Nb2ScLuSi2 (Ima2) | r2SCAN (remark: doubtful: the cells may differ in a second way, such as a distortion that only some of them made, so their differences needn't come from the stated change) | energy relative to the ordered P4mm structure -3.416 meV per atom